{"compound": "Hg3ZnSe2Te2", "space_group": "P3m1", "method": "DFT-PBEsol", "ΔH_f [eV atom⁻¹]": -0.23}